Crystal  Symmetry  Case  Method  Intercalation voltage for one added Mg atom [V]  Relaxation volume of one Mg interstitial [Å3]  Change in the cell's net magnetic moment due to a single magnesium interstitial [Bohr magnetons]
VMoC  P3m1, no. 156  Mg_i  DFT-r2SCAN  -2.86  15.4  0.00